{"compound": "Ba3Co4Sn4", "space_group": "I-43m, cubic", "method": "DFT (PBE)", "unit cell volume (22 atoms) [Å³]": 528.4}
{"compound": "orthorhombic FeSi2", "method": "PBEsol0", "conventional cell volume (48 atoms) [Å³]": 567.1}
{"compound": "CaPdAlSi2", "space_group": "I-4m2", "method": "optB88-vdW", "volume of the unit cell [Å³]": 178.0, "number of formula units Z": 2, "volume per atom [Å³]": 17.80}
{"compound": "Br4FeRb", "space_group": "I4_1/a, tetragonal", "method": "r²SCAN+rVV10", "unit cell volume [Å³]": 836.6, "number of atoms in the cell": 24, "volume per atom [Å³]": 34.86}
{"compound": "O8Ta3", "space_group": "Pmma, orthorhombic", "method": "DFT (PBEsol)", "cell volume (Z = 4) [Å³]": 590.5}
{"compound": "CNb", "space_group": "Immm, orthorhombic", "method": "SevenNet-0 (machine-learned potential)", "unit cell volume [Å³]": 45.70, "number of atoms in the cell": 4}
{"compound": "CdSe2Zn", "space_group": "P4/mmm, tetragonal", "method": "PET-OMAD-S (machine-learned potential)", "unit cell volume (4 atoms) [Å³]": 82.05}
{"compound": "SbF3", "space_group": "C2/c", "method": "r²SCAN+rVV10", "unit cell volume [Å³]": 279.2, "number of atoms in the cell": 16}
{"compound": "CdSb2SnTeZn", "space_group": "P3m1, trigonal", "method": "r²SCAN+rVV10", "volume of the unit cell [Å³]": 193.5, "number of formula units Z": 1}
{"compound": "BiO4P", "space_group": "Cmmm, orthorhombic", "method": "DFT (PBEsol)", "volume of the unit cell (Z = 2) [Å³]": 138.6}
{"compound": "ZnCd3S2Se2", "space_group": "Pm", "method": "Stillinger-Weber (force field)", "unit-cell volume (8 atoms) [Å³]": 199.1}
{"compound": "Co2Ni3Tb", "space_group": "Cmmm, orthorhombic", "method": "r2SCAN meta-GGA", "unit cell volume (Z = 2) [Å³]": 162.8, "volume per atom [Å³]": 13.57}
{"compound": "ZnMo2O4", "space_group": "P2", "method": "r²SCAN+U", "volume of the unit cell [Å³]": 86.52, "number of formula units Z": 1}
{"compound": "B1 CaTe", "method": "DFT (PBEsol)", "volume of the conventional unit cell (Z = 4) [Å³]": 250.0}
{"compound": "BaCu2O2", "space_group": "I4_1/amd, tetragonal", "method": "r2SCAN meta-GGA", "cell volume V (20 atoms) [Å³]": 329.4}
{"compound": "CoFe2O4", "space_group": "Fd-3m, cubic", "method": "PET-OMat-S (machine-learned potential)", "unit-cell volume (56 atoms) [Å³]": 626.5}
{"compound": "Ag3GaIn2Pd3Pt3", "space_group": "Cmm2, orthorhombic", "method": "DFT-LDA", "unit cell volume [Å³]": 373.7, "number of formula units Z": 2}
{"compound": "FTi", "space_group": "R-3m, rhombohedral", "method": "rVV10", "volume of the conventional unit cell (hexagonal axes, 12 atoms) [Å³]": 160.7}
{"compound": "CdMg4Se5", "space_group": "R3m, rhombohedral", "method": "r2SCAN meta-GGA", "unit cell volume (hexagonal axes, 30 atoms) [Å³]": 804.0}
{"compound": "Cu3RbSSe", "space_group": "P3m1, trigonal", "method": "WC", "unit-cell volume [Å³]": 145.1, "number of atoms in the cell": 6}
{"compound": "K6TaNbS16", "space_group": "C2", "method": "DFT (PBE)", "unit-cell volume (48 atoms) [Å³]": 1322}
{"compound": "Sc11Te16", "space_group": "P2/m", "method": "r²SCAN+rVV10", "volume of the conventional unit cell [Å³]": 787.9, "number of formula units Z": 1, "volume per atom [Å³]": 29.18}
{"compound": "AlMo3Nb3Sn", "space_group": "R3, rhombohedral", "method": "r2SCAN meta-GGA", "cell volume (hexagonal axes, Z = 3) [Å³]": 405.2}
{"compound": "B5Ca4N5Ni5Sr", "space_group": "P4/n, tetragonal", "method": "r²SCAN+rVV10", "conventional cell volume [Å³]": 474.0, "number of formula units Z": 2}